DFT results

Formula	Space group	System	Theory	Remark	ab-plane electron-phonon resistivity at 300 K [uOhm cm]	ρ$_{c}$ (phonon-limited, 300 K) [uOhm cm]	EPC constant λ	Electron mean free path λ (300 K) [nm]
Hf2NbSi	P4/mmm	-	r2SCAN	-	30.58	52.84	0.651	3.769
Ti₃CuN	P6₃/mmc	with the lattice vectors of Ti₃AuN	PBEsol	doubtful	115.2	61.28	0.447	2.469
Zr4In2BN	P-3m1	-	r2SCAN	-	25.47	87.13	0.318	6.516
Ga$_{2}$HfN$_{2}$Ti$_{3}$	P3m1, No. 156	at the lattice parameters of HfV$_{3}$Ga$_{2}$N$_{2}$	PBEsol	-	15.53	34.03	0.232	10.25